Computed values

formula, space group, theory, result
monoclinic Sr2Rh2Ge (strontium rhodium germanide), C2/c, r2SCAN, real part of the dielectric function at 633 nm 0.53; imaginary part of the dielectric function at 633 nm 18
orthorhombic Ba2CaPd3O6 (barium calcium palladium oxide), Fmmm, PBEsol+DMFT, highest long-lived on-site d-electron moment in the paramagnetic (PM) phase 0.020 Bohr magnetons; max. instantaneous d moment 0.832 Bohr magnetons
monoclinic CdZnTe2 (cadmium zinc telluride), Cm, r2SCAN+rVV10, average QTAIM atomic volume of Cd 24.1 Å^3; average QTAIM atomic volume of Zn 17.1 Å^3; average QTAIM atomic volume of Te 41.7 Å^3
tetragonal intermetallic Zr2Pd3Ag, P4mm, r2SCAN, reflectivity at 450 nm 42 %; reflectivity at 550 nm 43 %; reflectivity at 633 nm 39 %; reflectivity at 650 nm 38 %